Calculations on FeCoPtNi (Pmm2) with PET-OMat-S (machine-learned potential) yield a volume of the conventional unit cell (4 atoms) of 49.58 Å³ and a volume per atom of 12.39 Å³.
Calculations on Ga7P2N3Sb2 (R3m) with DFT-PBEsol yield a volume of the conventional unit cell (hexagonal axes, Z = 3) of 755.1 Å³ and a volume per atom of 17.98 Å³.
Calculations on IrPd₂NiGe₄ (Pm) with DFT-PBE yield a unit cell volume of 127.3 Å³, a number of formula units Z of 1 and a volume per atom of 15.91 Å³.
Calculations on CsBe₂BO₃F₂ (R32) with MACE-MPA-0 (machine-learned potential) yield a unit cell volume (hexagonal axes, Z = 3) of 392.7 Å³ and a volume per atom of 14.55 Å³.
With DFT-PBEsol, we obtain for Ta₃Ti₃In₂ (I4mm) a unit cell volume of 286.5 Å³, a number of atoms in the cell of 16 and a volume per atom of 17.91 Å³.
With DFT-r2SCAN, we obtain for Co3Ga2 (P4/mmm) a unit-cell volume of 115.9 Å³ and a number of formula units Z of 2.
With DFT-PBE, we obtain for antifluorite K2O (Fm-3m) a volume of the conventional unit cell of 269.0 Å³ and a number of atoms in the cell of 12.
Calculations on Hf₄Si₃Ge (P2/m) with PET-OMat-S (machine-learned potential) yield a unit cell volume of 144.9 Å³ and a number of formula units Z of 1.
Calculations on Cu₂N₂C₂SO (Pm) with MACE-MPA-0+D3(BJ) (machine-learned potential) (remark: doubtful: it relaxed to a cell whose proportions differ from the given one's by over 8%) yield a unit cell volume of 117.9 Å³, a number of atoms in the cell of 8 and a volume per atom of 14.74 Å³.
Calculations on Ti2GaGeC (Pnma) with DFT-r2SCAN yield a conventional cell volume of 293.2 Å³, a number of atoms in the cell of 20 and a volume per atom of 14.66 Å³.
With DFT-r2SCAN, we obtain for Ba₄Ti₃Se₁₀ (I4/mmm) a conventional cell volume (Z = 2) of 925.1 Å³.
Calculations on VNi₂ (Cmcm) with r2SCAN+rVV10 yield a cell volume of 133.3 Å³ and a number of formula units Z of 4.
Calculations on Li2HfMoO6 (R-3) with DFT (LDA) yield a unit cell volume (hexagonal axes, 30 atoms) of 309.7 Å³.
Calculations on Ga₅In₂As₄Sb₃ (R3m) with SOGGA11 yield a unit-cell volume (hexagonal axes, Z = 3) of 1139 Å³.
Calculations on MgScAu₂Si₂ (P6̄m2) with PET-OMat-S (machine-learned potential) yield a unit cell volume (Z = 1) of 106.9 Å³.
With rigid-ion Morse (force field), we obtain for α-quartz SiO₂ (P3₁21) a cell volume (9 atoms) of 114.1 Å³ and a volume per atom of 12.68 Å³.